Computed values

Calculations on LiTlUS3 (space group Cmcm) with DFT (r2SCAN) yield a magnetization M of 0.33 μB/atom. With r2SCAN+rVV10, we obtain for ZrBi (space group Cmcm) a magnetization M of 0.00 μB/atom. With DFT-LDA, we obtain for MnFeCoNi (space group I-4m2) a magnetization M of 0.92 μB/atom. Experimentally, MnFeCoNi (fcc, Fm-3m) has a saturation moment per atom of 0.19 μB (as-cast, not at 0 K). Calculations on CuNiO2 (space group C2/m) with r2SCAN+U yield a magnetization M of 0.00 μB/atom. Calculations on NiPb2 (space group I4/mcm) with DFT (r2SCAN) yield a magnetization M of 0.00 μB/atom. With SCAN, we obtain for Fe3Ga (space group Immm) a magnetization M of 1.91 μB/atom. Calculations on Sb2Se2S (space group Pnma) with r2SCAN+rVV10 yield a magnetization M of 0.00 μB/atom. With DFT (r2SCAN), we obtain for Rb2GeBr4 (space group Pnma) a magnetization M of 0.00 μB/atom. With r2SCAN+U, we obtain for K2V2O5 (space group C2/m) a magnetization M of 0.00 μB/atom. With r2SCAN+rVV10, we obtain for GeSiN2S (space group C2) a magnetization M of 0.00 μB/atom. With rMS-RPBEl, we obtain for SmAgTe2 (space group R-3m) a magnetization M of 1.27 μB/atom. Calculations on Al4MnCu (space group P4/mmm) (same cell size and shape as Ti4MnCu) with DFT (r2SCAN) (remark: doubtful: the run may have ended in a false, metastable or unconverged electronic or spin state) yield a magnetization M of 0.00 μB/atom. With DFT (r2SCAN), we obtain for Ca2SnN2 (space group Cmce) a magnetization M of 0.00 μB/atom. Calculations on Na2MnU2(C2O4)6·4H2O (space group P-1) with r2SCAN+U yield a magnetization M of 0.17 μB/atom. Calculations on Ba(O2)3 (space group C2/c) with DFT (r2SCAN) yield a magnetization M of 0.00 μB/atom. With r2SCAN+rVV10, we obtain for WCo2Cu (space group I4/mmm) (on the lattice of WRh2Cu) a magnetization M of 0.65 μB/atom.